DFT results

Within r2SCAN+rVV10, orthorhombic Cs₂ZrTe₃ (Cmcm) is found to have a NN Zr–Te separation of 2.70 Å and a NN Cs–Te separation of 3.79 Å.
K6U2Mo4O21 (P-1) was studied in r2SCAN, where its NN Mo–O separation equals 1.73 Å, its NN U–O separation equals 1.82 Å and its NN K–O separation equals 2.59 Å.
Within r2SCAN, trigonal V₄Fe₃Ru₂ (P-3m1) is found to have a closest V–V contact distance of 2.51 Å, a NN V–Fe separation of 2.53 Å and a NN V–Ru separation of 2.54 Å.
Within r2SCAN, hexagonal Hf₅Sn₃Se (P6₃/mcm) is found to have a NN Hf–Se separation of 2.71 Å, a NN Hf–Sn separation of 2.89 Å and a closest Hf–Hf contact distance of 2.99 Å.
trigonal LiCaCrF₆ (P312) was studied in r2SCAN+U, where its NN Cr–F separation equals 1.91 Å, its NN Li–F separation equals 2.01 Å and its NN Ca–F separation equals 2.27 Å.
Within r2SCAN, monoclinic Sr₂Al₂Si (C2/m) is found to have a NN Al–Si separation of 2.50 Å, a NN Sr–Al separation of 3.27 Å and a NN Sr–Si separation of 3.29 Å.
tetragonal Mn₂RuPt₉ (P4/mmm) was studied in r2SCAN, where its NN Mn–Pt separation equals 2.75 Å, its closest Pt–Pt contact distance equals 2.77 Å and its NN Ru–Pt separation equals 2.77 Å.
Within r2SCAN, rhombohedral AuRhSe₂ (R-3m) is found to have a NN Au–Se separation of 2.42 Å and a NN Rh–Se separation of 2.48 Å.
Within r2SCAN, monoclinic Na₂UTiS₄ (P2/m) is found to have a NN Ti–S separation of 2.60 Å, a NN U–S separation of 2.70 Å and a NN Na–S separation of 2.81 Å.
Ba4InSi (P-1) was studied in r2SCAN, where its closest Si–Si contact distance equals 2.48 Å, its NN Ba–Si separation equals 3.36 Å and its NN Ba–In separation equals 3.66 Å.
Within r2SCAN, hexagonal Ca₂YNi₆Zn₉ (P6/mmm) is found to have a NN Ni–Zn separation of 2.45 Å, a NN Y–Ni separation of 2.75 Å and a NN Ca–Ni separation of 3.11 Å.
Within r2SCAN, monoclinic CuMgP₄O₁₂ (C2/c) is found to have a NN P–O separation of 1.47 Å, a NN Cu–O separation of 1.93 Å and a NN Mg–O separation of 2.00 Å.
Within r2SCAN, monoclinic TlZrS₂F (P2₁/m) is found to have a NN Zr–F separation of 1.98 Å, a NN Zr–S separation of 2.53 Å and a NN Tl–F separation of 2.83 Å.
orthorhombic LiLaHf₂N₄ (Cmcm) was studied in r2SCAN, where its NN Li–N separation equals 1.89 Å, its NN Hf–N separation equals 2.15 Å and its NN La–N separation equals 2.47 Å.
Within r2SCAN+rVV10, monoclinic C₁₂H₁₃IN₂O₄ (P2₁) is found to have a NN H–O separation of 0.98 Å, a NN H–N separation of 1.01 Å, a NN C–H separation of 1.08 Å, a NN C–O separation of 1.26 Å, a NN C–N separation of 1.33 Å and a closest C–C contact distance of 1.36 Å.
rhombohedral Pd₃ZnIn₃ (R-3m) was studied in r2SCAN, where its NN Pd–In separation equals 2.75 Å and its NN Pd–Zn separation equals 2.75 Å.